PbCuScSeS2 (space group Cmcm) | HSE06 | calculated energy gap 1.5 eV
Ag6NbF12 (space group R-3) | HSE06 | calculated energy gap 0.0 eV
CoV3(PO4)4 (space group P1) | HSE06 | calculated energy gap 1.6 eV
ordered Y2Hf1.5Zr1.5O9 (space group Cm) | AM05 | calculated energy gap 2.9 eV
ordered Zr0.75Ti0.25O2 (space group I-42m) | r²SCAN+rVV10 | calculated energy gap 3.9 eV
TiCoPdGa (space group F-43m) | HSE06 | calculated energy gap 0.0 eV
LaRhPtSb2 (space group P4/nmm) | HSE06 | calculated energy gap 0.0 eV
CsCaErBr6 (space group P312) | HSE06 (remark: 4f levels left out) | calculated energy gap 6.0 eV